Calculated properties

| Formula | Space group | Theory | Remark | Result |
|---|---|---|---|---|
| Pd₄AgAu₂ | P1 | r2SCAN | - | plasma frequency ω_p 3.68 eV; √⟨v_F²⟩ 3.24 ×10⁵ m/s; product of resistivity and mean free path 14.7 ×10⁻¹⁶ Ω m²; minimum plasma energy ħω_p 3.20 eV; ω_p,max 4.14 eV; resistivity–mean free path product along the best axis 12.1 ×10⁻¹⁶ Ω m² |
| amorphous Si52N28C20 at 2.580 g/cm³ | - | r2SCAN | a learned potential made the glass | ε(0) 10.876 |